{"formula": "orthorhombic PuPt", "sg": "Cmcm", "xc": "r²SCAN", "total spin moment [μB per formula unit]": 0.00}
{"formula": "rhombohedral sodium indate (NaInO2)", "sg": "R-3m", "xc": "r²SCAN", "total spin moment [μB per formula unit]": 0.00}
{"formula": "orthorhombic SrCa3V2O8", "sg": "Amm2", "xc": "HSE", "remark": "another spin order may be lower", "total spin moment [μB per formula unit]": 2.00}
{"formula": "rhombohedral TiInF6", "sg": "R-3m", "xc": "HSE", "remark": "another spin order may be lower", "total spin moment [μB per formula unit]": 1.00}
{"formula": "tetragonal Hg4TeSeS2", "sg": "I-42m", "xc": "r2SCAN+rVV10", "total spin moment [μB per formula unit]": 0.00}
{"formula": "orthorhombic NaMnAsO4", "sg": "Imma", "xc": "r2SCAN+U", "total spin moment [μB per formula unit]": 0.00}
{"formula": "orthorhombic NiAlGe2", "sg": "Cmmm", "xc": "r²SCAN", "total spin moment [μB per formula unit]": 0.00}
{"formula": "rhombohedral La3Te2I2", "sg": "R-3m", "xc": "r2SCAN+rVV10", "total spin moment [μB per formula unit]": 0.00}